r²SCAN gives YTi4Mn2 (I4/mmm, tetragonal) a rigidity modulus of 41 GPa and an E of 105 GPa.
r²SCAN gives LiCaAlN2 (P21/c, monoclinic) a rigidity modulus of 96.8 GPa, an E of 228 GPa, a lateral contraction ratio ν of 0.18, a D_calc of 2.98 g/cm³, a bulk modulus under hydrostatic loading of 118 GPa and an elastic anisotropy index Aᵁ of 0.18.
r2SCAN+rVV10 predicts that Ag2CdSiTe3S (Cm, monoclinic) has a rigidity modulus of 14.4 GPa, an E of 39.1 GPa, a lateral contraction ratio ν of 0.36, a D_calc of 5.64 g/cm³, a bulk modulus under hydrostatic loading of 47.2 GPa and an elastic anisotropy index Aᵁ of 0.81.
r2SCAN+U gives Fe3SnO5F3 (Pm, monoclinic) a rigidity modulus of 72 GPa and an E of 188 GPa.
r²SCAN predicts that NbFeRuGa (F-43m, cubic) has a rigidity modulus of 117 GPa, an E of 295 GPa, a lateral contraction ratio ν of 0.26, a D_calc of 9.62 g/cm³, a bulk modulus under hydrostatic loading of 202 GPa and an elastic anisotropy index Aᵁ of 0.04.
r²SCAN gives Ba2SrPt9 (R-3m, rhombohedral) a rigidity modulus of 52.3 GPa, an E of 139 GPa, a lateral contraction ratio ν of 0.33, a D_calc of 14.6 g/cm³, a bulk modulus under hydrostatic loading of 136 GPa and an elastic anisotropy index Aᵁ of 0.16.
r2SCAN+rVV10 gives Nb3TeI7 (P3m1, trigonal) a rigidity modulus of 18 GPa and an E of 44 GPa.
r2SCAN+U predicts that HfVO4 (P2/c) has a rigidity modulus of 104 GPa, an E of 273 GPa, a lateral contraction ratio ν of 0.31, a D_calc of 7.90 g/cm³, a bulk modulus under hydrostatic loading of 242 GPa and an elastic anisotropy index Aᵁ of 0.25.
r²SCAN predicts that InSnO2 (R-3m, rhombohedral) has a rigidity modulus of 47 GPa and an E of 125 GPa.
r2SCAN+rVV10 predicts that InAs4Te7 (P-3m1, trigonal) has a rigidity modulus of 21 GPa and an E of 52 GPa.
r2SCAN+rVV10 predicts that C4H8AgNO2S (P212121) has a rigidity modulus of 9.1 GPa, an E of 23.9 GPa, a lateral contraction ratio ν of 0.32, a D_calc of 2.51 g/cm³, a bulk modulus under hydrostatic loading of 17.3 GPa and an elastic anisotropy index Aᵁ of 3.2.
r²SCAN predicts that Ni2BiTe (P-6m2, hexagonal) has a rigidity modulus of 41.6 GPa, an E of 110 GPa, a lateral contraction ratio ν of 0.33, a D_calc of 10.1 g/cm³, a bulk modulus under hydrostatic loading of 105 GPa and an elastic anisotropy index Aᵁ of 0.00.